Within r2SCAN+DMFT at 600 K with no U on the anions, VAcO$_3$ (Pm-3m) (double counting: following, bands: r2scan, kelvin: 600) is found to have a relative change in resistivity for a tenfold reduction in the assumed scattering rate of 20 % and a κ$_e$(600 K) from paramagnetic DMFT of 5.7 W m⁻¹ K⁻¹.